First-principles data

With r2SCAN, we obtain for Ba2CuAu3Sn4 (P-4m2) an ε_1 at 633 nm of -3.0 and an ε_2 at 633 nm of 12.

Calculations on La3InC (lanthanum indium carbide) (Pm-3m) with r2SCAN yield an ε_1 at 633 nm of -0.40 and an ε_2 at 633 nm of 20.

With r2SCAN, we obtain for the Y-Zn-Al compound YZnAl2 (Cmcm) an ε_1 at 633 nm of 1.8 and an ε_2 at 633 nm of 28.

With r2SCAN, we obtain for Nb4SiC2 (Cmcm) an ε_1 at 633 nm of 0.65 and an ε_2 at 633 nm of 29.

With r2SCAN, we obtain for the La-Ag-Zn compound LaAg3Zn2 (Cmcm) an ε_1 at 633 nm of -9.0 and an ε_2 at 633 nm of 18.